DFT results

compound  symmetry  method  result
Ca4Al2N (calcium aluminum nitride)  I4_1/amd  r2SCAN  volume of the conventional unit cell 669.2 Å³; number of formula units Z 4; volume per atom 23.90 Å³
MgB2C2  Pnnm  PBE  cell volume 95.08 Å³; number of atoms in the cell 10